When the (010) surface plane of monoclinic Cu2SiS3 (against: water) is calculated with r2SCAN+rVV10, the depth of the valence band maximum below the vacuum level in semilocal DFT is 5.37 eV and the surface electron affinity (semilocal DFT) is 3.72 eV.

When the (001) surface plane of tetragonal barium titanium nitride BaTiN2 in P4/nmm, #129 is calculated with r2SCAN meta-GGA, the depth of the valence band maximum below the vacuum level in semilocal DFT is 1.79 eV and the surface electron affinity (semilocal DFT) is 0.78 eV.